When Y6PtSb2 in P-62m, No. 189 is calculated with r²SCAN+rVV10, the cell volume (Z = 1) is 245.4 Å³.
When CrBe31C16 in I-43m is calculated with r2SCAN, the volume of the conventional unit cell (Z = 2) is 665.3 Å³ and the volume per atom is 6.930 Å³.
We ran r²SCANh on MgSc2ZrO6 in R3, No. 146 and found that its unit cell volume (hexagonal axes, Z = 3) is 346.5 Å³.
We ran r²SCAN+rVV10 on MgSn5N4 in P3m1 and found that its conventional cell volume (80 atoms) is 1473 Å³.
We ran r2SCAN on MgScAu2 in P6_3/mmc, No. 194 and found that its volume of the conventional unit cell is 153.8 Å³ and its number of atoms in the cell is 8.
We ran r²SCANh on Cu24As7S32At in Cm and found that its unit cell volume (Z = 2) is 2353 Å³.
When LiAgAl2Te4 in I-4 is calculated with PBEsol, the unit cell volume (16 atoms) is 473.2 Å³.
We ran BEEF-vdW on WRu2Si in P4/mmm, No. 123 and found that its unit cell volume (4 atoms) is 55.18 Å³.
We ran r2SCAN on B3AlP3As in Pmm2, No. 25 and found that its cell volume (Z = 1) is 112.8 Å³.
When CrTa2O6 in C2/m, No. 12 is calculated with r²SCAN+U, the conventional cell volume is 224.3 Å³, the number of atoms in the cell is 18 and the volume per atom is 12.46 Å³.
We ran LDA on Pd2SbHg in Fm-3m, No. 225 and found that its volume of the conventional unit cell is 277.8 Å³ and its number of formula units Z is 4.
When BiSeCl in P6_3mc, No. 186 is calculated with r²SCAN+D3(BJ), the cell volume (Z = 2) is 178.7 Å³.
When Ti2Ni3Si4 in P-3m1, No. 164 is calculated with PET-OMat-S (machine-learned potential), the volume of the unit cell (9 atoms) is 128.6 Å³.
We ran MACE-MPA-0 (machine-learned potential) on Pd2GeSi2 in I4/mmm, No. 139 (remark: doubtful: it relaxed to a cell whose proportions differ from the given one's by over 8%) and found that its conventional cell volume is 165.5 Å³ and its number of atoms in the cell is 10.
We ran r²SCAN+rVV10 on TlSbSe2 in Cm, No. 8 and found that its volume of the conventional unit cell (Z = 2) is 235.0 Å³.
When Mn3Pt7 in C2/m, No. 12 is calculated with r2SCAN, the volume of the unit cell (20 atoms) is 299.2 Å³.
When Mg2LiAg in Fm-3m, No. 225 is calculated with r²SCAN+rVV10, the unit cell volume is 290.3 Å³ and the number of formula units Z is 4.
When Fe3Co8Pd2 in C2/m is calculated with EAM (force field), the cell volume V (Z = 2) is 310.4 Å³.
We ran PET-OMAD-S (machine-learned potential) on AlB2P2As in I-4m2, No. 119 and found that its volume of the unit cell is 179.4 Å³ and its number of formula units Z is 2.
We ran CHGNet 0.3.0 (machine-learned potential) on Fe2AsO5 in Imma, No. 74 and found that its conventional cell volume (32 atoms) is 409.3 Å³.
When cotunnite (PbCl2) in Pnma is calculated with PET-OMat (a learned potential that was trained on PBE), at its own relaxed structure and not DFT's, the cell volume (Z = 4) is 338.5 Å³ and the volume per atom is 28.21 Å³.
When AgS in C2/c is calculated with PET-MAD-S 1.6 (machine-learned potential), the volume of the conventional unit cell (8 atoms) is 164.4 Å³.
We ran r²SCAN+U on LiCrF4 in P2_1/c, No. 14 and found that its cell volume V is 126.5 Å³, its number of atoms in the cell is 12 and its volume per atom is 10.54 Å³.
We ran r2SCAN on alpha-Ge3N4 and found that its unit cell volume is 347.1 Å³ and its number of formula units Z is 4.
When CaPbTi2O6 in Cmc21 is calculated with r2SCAN, the unit-cell volume (40 atoms) is 476.8 Å³.
When Ir2Ga9 in Pc, No. 7 is calculated with r2SCAN, the conventional cell volume is 360.6 Å³ and the number of formula units Z is 2.
When cubic CoPb2TeO6 is calculated with PET-OMat-S (machine-learned potential) (remark: not the ground state), the unit cell volume (40 atoms) is 531.5 Å³.
We ran r2SCAN on HfW2N in P4/nmm, No. 129 and found that its cell volume (8 atoms) is 111.1 Å³.
We ran r2SCAN on potassium dawsonite (KAl(CO3)(OH)2) and found that its cell volume V (Z = 4) is 423.2 Å³.
When HfS2 in Pbcn, No. 60 is calculated with PBEsol, the unit cell volume is 256.1 Å³ and the number of atoms in the cell is 12.
We ran r²SCAN+U on Mn5(HAsO4)2(AsO4)2·4H2O in C2/c, No. 15 and found that its volume of the unit cell is 1641 Å³ and its number of formula units Z is 4.
When NbCoCuAl in F-43m, No. 216 is calculated with r2SCAN, the unit cell volume is 214.7 Å³ and the number of atoms in the cell is 16.